* Ti$_{4}$Pt$_{4}$Pb$_{3}$Si (Pmm2): r²SCAN lowest optical phonon at the zone centre (negative if imaginary) 62.29 cm⁻¹, mean lattice thermal conductivity at 300 K 7.880 W/(m K), mean lattice thermal conductivity at 300 K with a single isotope of each element 7.918 W/(m K)
* YCu$_{3}$As$_{2}$ (P-3m1): SCAN density of states within about 0.4 eV of the Fermi level 0.094 states/eV per atom
* Li$_{4}$Ba$_{3}$As$_{4}$ (Immm): r2SCAN shifted to the HSE06 gap refractive index at 589 nm (along a) 3.06, refractive index at 589 nm (along b) 3.28, refractive index at 589 nm (along c) 3.15
* Ca$_{2}$Pd$_{2}$Ge (Fdd2), (100) surface, top layer CaPd, then CaPd and, on the other side, top layer Ge, then CaPd: r²SCAN mean surface energy 1.06 J/m², mean tensile surface stress averaged over directions 1.2 N/m
* ScNi4As2 (P42/mnm): r²SCAN absorption of a small sphere in water (400 to 700 nm) 19 μm²/μm³, absorption of a small sphere in water (700 to 1350 nm) 6.3 μm²/μm³
* RbCeSe$_{2}$ (R-3m): r2SCAN+rVV10 mean electron mass 16.00 m_e
* Zr$_{6}$CrBi$_{2}$ (P-62m): r²SCAN quadrupole coupling size (Bi) 50.1 MHz, highest NQR line (Bi) 8.34 MHz
* BaIn3Ga (I4mm): r²SCAN nearest neighbours (In–Ga) 2.70 Å, nearest neighbours (Ba–In) 3.71 Å